| Crystal | Space group | Method | Remark | Result |
|---|---|---|---|---|
| CrPd5Ru3 | Imm2 | DFT-PBEsol | - | volume of the conventional unit cell (18 atoms) 247.0 Å³; volume per atom 13.72 Å³ |
| Ru2CuAl6 | C2/m | DFT-PBEsol | - | unit cell volume 249.3 Å³; number of formula units Z 2 |
| Cd | Cmcm | MACE-MPA-0 (machine-learned potential) | - | unit cell volume (4 atoms) 91.98 Å³ |
| LaPd5Ga2 | Immm | DFT-r2SCAN | - | unit cell volume 282.9 Å³; number of formula units Z 2; volume per atom 17.68 Å³ |
| CaCu2F6 | I4/mmm | DFT-r2SCAN | - | volume of the unit cell 220.1 Å³; number of formula units Z 2; volume per atom 12.23 Å³ |
| LaGdTl6 | P4/mmm | DFT-r2SCAN | - | conventional cell volume 222.0 Å³; number of formula units Z 1; volume per atom 27.75 Å³ |
| Ag2SeBr6 | Fm-3m | DFT-PBE | - | unit-cell volume 1080 Å³; number of formula units Z 4 |
| LaNiO6Cl | P312 | mBEEF | not the ground state | cell volume V (9 atoms) 106.8 Å³ |